DFT results

| compound | symmetry | system | functional | remark | result |
|---|---|---|---|---|---|
| wurtzite GaN | P63mc | Li on Ga's site next to S on N's site | r2SCAN | - | (+/0) CTL above the VBM -0.06 eV; (0/-) CTL above the VBM 0.35 eV |
| 2H-MoSe2 | #194 | substitutional Nb on the Mo site | r²SCAN+rVV10 with HSE06 band edges | The perfect crystal gains by a distortion that a defect or a carrier set off in another calculation, so it is probably unstable at 0 K, and these numbers are for the undistorted form | (0/-) CTL above the VBM 0.09 eV; (0/-) CTL below the CBM 1.39 eV |
| α-Al2O3 | R-3c | C on O's site next to Zr on Al's site | r2SCAN | C_O–Zr_Al(+7) has rearranged away from the named sites; C_O–Zr_Al(+7) may not be converged; C_O–Zr_Al(+5) may not be converged; the host may rearrange around C_O–Zr_Al(+5); the host may rearrange around C_O–Zr_Al(+7) | (7+/5+) CTL above the VBM -0.56 eV |
| AlVO4 (aluminum vanadium oxide) | #82 | substitutional N on the O site | r²SCAN with HSE06 band edges | - | (+/0) CTL above the VBM 1.26 eV; (+/0) CTL below the CBM 3.76 eV; (0/-) CTL above the VBM 2.95 eV; (0/-) CTL below the CBM 2.07 eV |